Calculated properties

ZnSe (zinc selenide) (R3m)
functional: HSE
computed energy band gap: 2.44 eV
expt.: ZnSe (cubic, F-43m): band gap = 2.6 eV

Pd6InTe (P4/mmm), +2% uniaxial deformation along [110], cell otherwise fixed
functional: r²SCAN
computed energy band gap: 0.00 eV